DFT results

Calculations on HfV3B4 [Pmm2] with r²SCAN yield a single-crystal elastic constant C44 of 204 GPa, a single-crystal elastic constant C55 of 201 GPa and a single-crystal elastic constant C66 of 250 GPa.
With r²SCAN, we obtain for Ca2PdSn3 [Cm] a single-crystal elastic constant C46 of 0.2 GPa.